Calculated properties

Compound & Space group & Functional & Width of hyperbolic range [eV] & Mean interband ε2 from 800 to 2500 nm \\
\hline
La5Ir2Zn5 & C2/m & DFT (r2SCAN) & 0.00 & 46 \\
tetragonal Ni$_{5}$Cu$_{2}$SiB$_{2}$ & No. 127 & DFT (r2SCAN) & 0.00 & 49 \\
monoclinic ordered ZnGa$_{0.75}$Al$_{0.25}$ & No. 12 & DFT (r2SCAN) & 0.00 & 72 \\
orthorhombic BaPdSnSb & No. 63 & r2SCAN+rVV10 & 0.00 & 27 \\
BaPdAuSb2 & P21/m & r2SCAN+rVV10 & 0.00 & 32 \\
orthorhombic SrCu$_{3}$Al$_{2}$ & No. 63 & DFT (r2SCAN) & 0.00 & 36 \\
rhombohedral LaNiCuZn & No. 160 & DFT (r2SCAN) & 0.00 & 33 \\
YMgRh & Pnma & DFT (r2SCAN) & 0.00 & 35 \\